DFT-HSE06 predicts that ZrTiPt2Si2 in P-4m2 (-2.4% biaxial strain in the (100) plane, other dimensions held) has a computed band gap E_g of 1.71 eV.